{"compound": "LiGaGe-type LiZnSb", "method": "PBEsol", "conventional cell volume (6 atoms) [Å³]": 119.0, "volume per atom [Å³]": 19.83}
{"compound": "orthorhombic PrC₁₆Br₂", "space_group": "Imma, orthorhombic", "method": "r2SCAN+rVV10", "conventional cell volume (76 atoms) [Å³]": 1132}
{"compound": "cubic PbV₂SnO₆", "space_group": "Fm3̄m, cubic", "method": "PET-OMat-S (machine-learned potential)", "conventional cell volume (Z = 4) [Å³]": 485.2, "volume per atom [Å³]": 12.13}
{"compound": "ScSbTe", "space_group": "P4/nmm", "method": "r2SCAN", "conventional cell volume (Z = 2) [Å³]": 153.2, "volume per atom [Å³]": 25.54}
{"compound": "orthorhombic AlTaO₄", "space_group": "Cmmm, orthorhombic", "method": "r2SCAN", "conventional cell volume [Å³]": 123.8, "number of formula units Z": 2}
{"compound": "tetragonal In₂BAs₃", "space_group": "I4/mmm, tetragonal", "method": "PBEsol", "conventional cell volume [Å³]": 233.2, "number of formula units Z": 2, "volume per atom [Å³]": 19.44}
{"compound": "BiCuO2", "space_group": "P21/m", "method": "r2SCAN+rVV10", "conventional cell volume [Å³]": 126.0, "number of formula units Z": 2}
{"compound": "tetragonal Y₅Pd₂Bi", "space_group": "I4/mcm, tetragonal", "method": "r2SCAN", "conventional cell volume [Å³]": 841.3, "number of formula units Z": 4, "volume per atom [Å³]": 26.29}
{"compound": "monoclinic MgAuBiTe₃", "space_group": "P2₁/m, monoclinic", "method": "PBEsol", "conventional cell volume [Å³]": 345.2, "number of formula units Z": 2}
{"compound": "hexagonal PtS", "space_group": "P6₃/mmc, hexagonal", "method": "PBEsol", "conventional cell volume (Z = 2) [Å³]": 64.73, "volume per atom [Å³]": 16.18}
{"compound": "triclinic Tl₃Fe₂Br₈", "space_group": "P1, triclinic", "method": "r2SCAN+U+rVV10", "conventional cell volume (13 atoms) [Å³]": 430.4}
{"compound": "orthorhombic AgPdBrF₂", "space_group": "Cmcm, orthorhombic", "method": "r2SCAN", "conventional cell volume [Å³]": 332.6, "number of formula units Z": 4, "volume per atom [Å³]": 16.63}
{"compound": "MnH2F4", "space_group": "Fdd2", "method": "r2SCAN+U+rVV10", "conventional cell volume [Å³]": 563.9, "number of atoms in the cell": 56}
{"compound": "cubic Fe₃Al₂Si₃O₁₂", "space_group": "Ia3̄d, cubic", "method": "PBE", "conventional cell volume [Å³]": 1574, "number of atoms in the cell": 160}
{"compound": "tetragonal Ba₇Ru₈O₃₂", "space_group": "P4̄, tetragonal", "method": "r2SCAN", "conventional cell volume (Z = 1) [Å³]": 799.5}
{"compound": "PbGe4O9", "space_group": "C2", "method": "r2SCAN+rVV10", "conventional cell volume [Å³]": 353.0, "number of atoms in the cell": 28}
{"compound": "Ir6Sn5B2", "space_group": "P-62m", "method": "r2SCAN", "conventional cell volume [Å³]": 214.5, "number of formula units Z": 1, "volume per atom [Å³]": 16.50}
{"compound": "rhombohedral BaCa₈As₆", "space_group": "R3̄, rhombohedral", "method": "MACE-MPA-0 (machine-learned potential)", "conventional cell volume (hexagonal axes, 45 atoms) [Å³]": 1365, "volume per atom [Å³]": 30.33}
{"compound": "trigonal Au₂Al₃Pb", "space_group": "P3̄m1, trigonal", "method": "r2SCAN", "conventional cell volume (12 atoms) [Å³]": 250.6, "volume per atom [Å³]": 20.88}
{"compound": "PdAu2Zn2", "space_group": "R-3m", "method": "r2SCAN+SOC", "conventional cell volume (hexagonal axes, 15 atoms) [Å³]": 230.6}
{"compound": "monoclinic Li₇Mn₄CoO₁₂", "space_group": "C2, monoclinic", "method": "MACE-MPA-0 (machine-learned potential)", "remark": "not the ground state", "conventional cell volume (Z = 2) [Å³]": 431.6, "volume per atom [Å³]": 8.992}
{"compound": "rhombohedral BaIn₂As₂", "space_group": "R3̄m, rhombohedral", "method": "r2SCAN+rVV10", "conventional cell volume (hexagonal axes, Z = 3) [Å³]": 447.8}
{"compound": "monoclinic RbCoO₂", "space_group": "P2₁/c, monoclinic", "method": "r2SCAN+U", "conventional cell volume [Å³]": 281.0, "number of atoms in the cell": 16}
{"compound": "CuAu-I InAlAs₂", "method": "r2SCAN", "conventional cell volume (4 atoms) [Å³]": 101.9, "volume per atom [Å³]": 25.48}
{"compound": "MgAl", "space_group": "R-3m", "method": "optB88-vdW", "conventional cell volume (hexagonal axes, Z = 3) [Å³]": 119.4}
{"compound": "tetragonal BaFe₄Sn₂", "space_group": "I4/mcm, tetragonal", "method": "PBE", "conventional cell volume (Z = 4) [Å³]": 544.0, "volume per atom [Å³]": 19.43}
{"compound": "LaRh3Pt2", "space_group": "P6/mmm", "method": "r2SCAN", "conventional cell volume (Z = 1) [Å³]": 107.2}
{"compound": "Zn3TiO5", "space_group": "Pmn21", "method": "r2SCAN", "conventional cell volume (18 atoms) [Å³]": 200.5}
{"compound": "orthorhombic Ti₂ZrMoSi₄", "space_group": "Pmm2, orthorhombic", "method": "r2SCAN", "conventional cell volume (8 atoms) [Å³]": 125.7}
{"compound": "rhombohedral SrCdS₂O₈", "space_group": "R3̄, rhombohedral", "method": "PBEsol+D3(BJ)", "conventional cell volume (hexagonal axes) [Å³]": 435.4, "number of formula units Z": 3}
{"compound": "tetragonal BaEu₄Cd", "space_group": "P4/mmm, tetragonal", "method": "PBEsol", "conventional cell volume [Å³]": 224.7, "number of formula units Z": 1, "volume per atom [Å³]": 37.44}
{"compound": "rhombohedral C₁₈H₂₄FeN₁₄O₆", "space_group": "R3̄, rhombohedral", "method": "r2SCAN+rVV10", "conventional cell volume (hexagonal axes, 189 atoms) [Å³]": 1760}